{"formula": "cubic La2O3", "sg": "Ia-3", "case": "Pr-on-La substitution, Wyckoff 24d, x = 0.28, y = 0, z = 0.25", "xc": "r2SCAN with HSE06 band edges", "remark": "further charges may be stable; 4f levels left out", "transition level above valence band (0/-1) [eV]": 4.64, "transition level below conduction band (0/-1) [eV]": 0.28}
{"formula": "NASICON-type BaZr4(PO4)6", "case": "Al-on-Zr substitution, Wyckoff position 6c at (0, 0, 0.15)", "xc": "r2SCAN with HSE06 band edges", "remark": "further charges may be stable", "transition level above valence band (0/-1) [eV]": 1.72, "transition level below conduction band (0/-1) [eV]": 4.71}
{"formula": "Mg2NbN3", "sg": "C2/c", "case": "Ti on Nb's site", "xc": "HSE", "remark": "further charges may be stable", "transition level above valence band (0/-1) [eV]": 0.02, "transition level below conduction band (0/-1) [eV]": 2.29}
{"formula": "AlN", "sg": "F-43m", "case": "O-on-N substitution", "xc": "HSE", "transition level above valence band (+1/0) [eV]": 4.48, "transition level below conduction band (+1/0) [eV]": 0.08}